Simulation summary

r²SCAN predicts that RuPd<sub>4</sub> (space group #87) has a largest local spin moment inside an integration sphere of 2.05 μB.
r²SCAN predicts that Cr<sub>2</sub>NiPd<sub>6</sub> (space group #69) has a largest local spin moment inside an integration sphere of 3.02 μB.
r²SCAN predicts that NiPt<sub>9</sub>Ga<sub>2</sub> (space group #123) has a largest local spin moment inside an integration sphere of 1.13 μB.
r²SCAN+U predicts that FeRhNbO<sub>6</sub> (space group #102) has a largest local spin moment inside an integration sphere of 3.96 μB and a total energy of the lowest non-AM ordering minus that of the lowest AM ordering of -16 meV per magnetic atom.
r²SCAN predicts that RuO2F (space group Pnna) has a largest local spin moment inside an integration sphere of 1.20 μB and a total energy of the lowest non-AM ordering minus that of the lowest AM ordering of -295 meV per magnetic atom.
r²SCAN+U gives FrCo<sub>3</sub>O<sub>6</sub> (space group #12) a largest local spin moment inside an integration sphere of 1.05 μB.
r²SCAN+U gives Ba<sub>2</sub>Mn<sub>3</sub>(SeO<sub>3</sub>)<sub>6</sub> (space group #14) a largest local spin moment inside an integration sphere of 4.28 μB and a total energy of the lowest non-AM ordering minus that of the lowest AM ordering of -4.4 meV per magnetic atom.
r²SCAN+rVV10 predicts that RbCuPaTe<sub>3</sub> (space group #63) has a largest local spin moment inside an integration sphere of 1.07 μB.